1. K3Ti2F9 (#150): r²SCAN+U net magnetic moment 0.00 μB per formula unit
2. BaY4Sb12 (#204): r²SCAN net magnetic moment 0.00 μB per formula unit